r2SCAN run on tetragonal MgGeP2 (#115) finished: Vzz at the Mg nucleus = -1.31 ×10²¹ V/m², (Vxx − Vyy)/Vzz at the Mg site = 0.00, magnitude of e²qQ/h at the Mg site = 6.31 MHz, Mg NQR frequency ν_NQR (highest line) = 1.89 MHz, Vzz at the Ge nucleus = 0.75 ×10²¹ V/m², (Vxx − Vyy)/Vzz at the Ge site = 0.00
r2SCAN with HSE06 band edges run on CdZn3S4 (P-43m), Al on Zn's site, in the growth that favours it most finished: defect formation enthalpy with the Fermi energy at midgap = -0.35 eV
r2SCAN+rVV10 run on KPb2Cl6 (P42/mnm) finished: volume = 32.6 A^3/atom
r2SCAN+rVV10 run on orthorhombic Sr5Sb4 (#64) finished: calculated smallest direct band-gap energy Eg,dir = 0.69 eV, calculated band-gap energy (incl. SOC) = 0.28 eV
GFN1-xTB (tight binding) run on Ti3VN4 (Cmmm) finished: compression modulus = 226 GPa
r2SCAN+rVV10 run on layered double perovskite CuCs4Sb2Cl12 finished: DOS effective mass md* of the conduction band = 1.9 m_0, 300 K effective density of conduction-band states NC = 6.4e+19 cm⁻³, splitting between the lowest CB and the next like-spin CB = 2.35 eV, effective hole mass = 1.1 m_0, m*_DOS,h = 2.3 m_0, NV (300 K) = 8.6e+19 cm⁻³
r2SCAN with HSE06 band edges run on GaN, Sb on the Ga site (remark: further charges may be stable) finished: ZPL energy for hole capture by the +1 charge state = 2.46 eV, reorganisation energy λ for hole capture by a centre of charge +1 = 0.64 eV, avg. phonon energy (h⁺ capture at q = +1) = 75 meV, Huang–Rhys factor S (lower bound, hole capture, q = +1) = 8.6, classical hole capture barrier from the configuration coordinate diagram (initial charge +1) = 1.29 eV, peak emission energy Eem for hole capture at charge +1 (if radiative) = 1.82 eV
HSE06 run on trigonal PdNi3Tl2Se6 (#164) finished: calculated bandgap energy = 0.65 eV
r2SCAN run on Ta2NbW5 (I4/mmm) finished: avg. Bader charge (Ta) = 0.71 e, avg. Bader charge (Nb) = 0.78 e, avg. Bader charge (W) = -0.44 e
r2SCAN run on orthorhombic Rh2V (#62) finished: V 3d partial density of states at the Fermi level per eV per V atom = 0.86, Rh 4d partial density of states at the Fermi level per eV per Rh atom = 0.64
r2SCAN run on orthorhombic Au4Y3Ge2Si2 (#71) finished: Y 4d partial density of states at the Fermi level per eV per Y atom = 0.28, Au 5d partial density of states at the Fermi level per eV per Au atom = 0.062, Ge 4s partial density of states at the Fermi level per eV per Ge atom = 0.008, Ge 4p partial density of states at the Fermi level per eV per Ge atom = 0.075, Si 3p partial density of states at the Fermi level per eV per Si atom = 0.18
HSE06 run on monoclinic V2MgO6 (#12), -1.6% biaxial strain in the (010) plane finished: calculated bandgap energy = 4.32 eV